Simulation summary

compound  space group  system  method  remark  result
FeSn2  Fmmm, orthorhombic  -  v2-sregTM  -  computed electronic band gap 0.00 eV
Mg2HgSe3  Cc  Li on Hg's site  r²SCAN+rVV10 with HSE06 band edges  further charges may be stable  ZPL of the conduction-band-to-defect transition (initial charge state 0) 1.68 eV; Franck–Condon shift for electron capture at charge 0 0.50 eV; average vibrational quantum for electron capture by a centre of charge 0 24 meV; lower limit on the Huang–Rhys factor for electron capture by a center of charge 0 20.9; classical nonradiative multiphonon (NMP) barrier for electron capture in charge state 0 0.71 eV; Eem (radiative e⁻ capture, initial charge 0) 1.19 eV
B2CCo2Pr  I4/mmm, tetragonal  -  r2SCAN meta-GGA  The state that began with all its spins parallel has moments of quite other sizes, and lies 47 meV per spin above this order in r2SCAN, which is far less than in the model. So its spins don't follow the model, and none of these values can be relied on  average cobalt spin moment with its induced spin polarisation included 0.94 μB
Bi2SSe2  Immm, orthorhombic  CB electrons  HSE06+SOC  -  (S²σ/τ)_max at room temperature 14 ×10¹⁰ W/(m K² s); (S²σ/τ)_max at T = 600 K 45 ×10¹⁰ W/(m K² s); (S²σ/τ)_max at T = 900 K 81 ×10¹⁰ W/(m K² s)
BiCu6O8  Fm-3m, cubic  -  r2SCAN meta-GGA  -  vibrational contribution to the free energy at 50 K 60 meV per atom; vibrational contribution to the free energy at 100 K 58 meV per atom; vibrational contribution to the free energy at 200 K 49 meV per atom; vibrational contribution to the free energy at 298 K 31 meV per atom; vibrational contribution to the free energy at 600 K -60 meV per atom; vibrational contribution to the free energy at 1000 K -237 meV per atom
O4PSc  Cmcm, orthorhombic  -  SevenNet-l3i5+D3(BJ) (machine-learned potential)  -  lowest optical-branch frequency at the BZ center (negative for an imaginary mode) 117.7 cm⁻¹
SrPtGaGe2  I-4m2  -  r2SCAN meta-GGA  -  magnitude of e²qQ/h at the Ga site 23.5 MHz; highest-frequency Ga NQR line 11.7 MHz; electric field gradient Vzz at Ge -5.31 ×10²¹ V/m²; EFG asymmetry parameter η at the Ge site 0.75; magnitude of e²qQ/h at the Ge site 25.2 MHz; highest-frequency Ge NQR line 4.00 MHz
As23Cd12Cr  P1, triclinic  -  r²SCAN+rVV10  -  maximum local magnetic moment 3.59 μB; saturation magnetisation μ_0M_s 0.00 T; absolute value of the spin polarization at EF 0.00 %; energy change from FM to the most stable non-FM ordering -5 meV per magnetic atom
Ge3O8Si  P3221, trigonal  H interstitial  r²SCAN with HSE06 band edges  -  number of unpaired electrons per defect of charge +1 0.00; number of unpaired electrons per defect of charge 0 1; number of unpaired electrons per defect of charge -1 0.00
Co3Ge4RuSr2  P-4m2, tetragonal  -  r2SCAN meta-GGA  -  magnitude of e²qQ/h at the Ru site 35.5 MHz; highest-frequency Ru NQR line 10.6 MHz
amorphous In53Sn47 oxide  -  -  r²SCAN+rVV10  a learned potential made the glass  ρ 6.711 g/cm^3; Young modulus 113.800 GPa; average cation coordination 5.775; average distance between bonded atoms 2.117 Å; formation energy per atom (E_form) -1.768 eV atom⁻¹
Ca4F10Mn  R-3m, rhombohedral  -  r²SCAN+U  -  n-type DOS effective mass 0.80 m_0; effective density of states at the conduction band edge at room temperature 1.8e+19 cm^-3; spacing of the two lowest conduction bands in the spin channel of the CBM 0.67 eV; effective mass of a hole (m*h) 5.0 m_0; density-of-states mass md* for holes 7.9 m_0; valence-band effective DOS at room temperature 5.6e+20 cm^-3